Ca2HfS4 (Cmmm, #65), at a temperature of 300 K | r2SCAN | Λ_median of heat-carrying phonons: 23 nm | median v_g of heat-carrying phonons: 2.7 km/s | median relaxation time τ of the heat carriers: 10 ps
CoPt3O6 (Cmmm, #65), at a temperature of 300 K | r2SCAN+U | Λ_median of heat-carrying phonons: 120 nm | median v_g of heat-carrying phonons: 3.0 km/s | median relaxation time τ of the heat carriers: 35 ps
BaScS2F (P4/mmm, #123), at a temperature of 600 K | r2SCAN | Λ_median of heat-carrying phonons: 2.5 nm | median v_g of heat-carrying phonons: 3.1 km/s | median relaxation time τ of the heat carriers: 0.73 ps
Mg3ZnO4 (Cmmm), at 600 K | r2SCAN | Λ_median of heat-carrying phonons: 15 nm | median v_g of heat-carrying phonons: 4.7 km/s | median relaxation time τ of the heat carriers: 2.8 ps
AlCrMoO6 (P42nm, #102), at a temperature of 300 K | r2SCAN+U | Λ_median of heat-carrying phonons: 58 nm | median v_g of heat-carrying phonons: 4.4 km/s | median relaxation time τ of the heat carriers: 10 ps
BaHo2PdO5 (P4/mbm, #127), at a temperature of 300 K | r2SCAN | Λ_median of heat-carrying phonons: 10 nm | median v_g of heat-carrying phonons: 2.5 km/s | median relaxation time τ of the heat carriers: 4.4 ps
Sm2O2(CN2) (P-3m1, #164), at a temperature of 300 K | r2SCAN | Λ_median of heat-carrying phonons: 29 nm | median v_g of heat-carrying phonons: 2.7 km/s | median relaxation time τ of the heat carriers: 10 ps
Ba2MgSeO6 (Fm-3m, #225), at a temperature of 300 K | r2SCAN | Λ_median of heat-carrying phonons: 69 nm | median v_g of heat-carrying phonons: 3.6 km/s | median relaxation time τ of the heat carriers: 14 ps
Sr2Ca2Sb2O (I4/mmm, #139), at a temperature of 300 K | r2SCAN+rVV10 | Λ_median of heat-carrying phonons: 27 nm | median v_g of heat-carrying phonons: 2.5 km/s | median relaxation time τ of the heat carriers: 11 ps
BaSnOTe (Pnma, #62), at a temperature of 300 K | r2SCAN+rVV10 | Λ_median of heat-carrying phonons: 12 nm | median v_g of heat-carrying phonons: 1.7 km/s | median relaxation time τ of the heat carriers: 6.4 ps
PrBr3 (praseodymium(III) bromide) (P63/m, #176), at a temperature of 600 K | r2SCAN+rVV10 | Λ_median of heat-carrying phonons: 5.1 nm | median v_g of heat-carrying phonons: 1.7 km/s | median relaxation time τ of the heat carriers: 2.6 ps
half-Heusler yttrium platinum antimonide, at a temperature of 600 K | r2SCAN | Λ_median of heat-carrying phonons: 16 nm | median v_g of heat-carrying phonons: 2.1 km/s | median relaxation time τ of the heat carriers: 7.0 ps